Simulation summary

Compound, Symmetry, Theory, Result
tetragonal Pd3Pt2Fe3, "P-4m2, No. 115", PBEsol, lattice constant a 3.792 Å; lattice constant c 7.633 Å; density 13.27 g/cm³; mean distance to the nearest neighbour 2.667 Å; shortest distance from Pd to its first shell of neighbours 2.652 Å; longest distance from Pd to its first shell of neighbours 2.728 Å
cubic AgCa, "Pm-3m, No. 221", r2SCAN, lattice constant a 3.685 Å; density 4.910 g/cm³; mean distance to the nearest neighbour 3.191 Å; mean distance from Ag to its 8 nearest neighbours 3.191 Å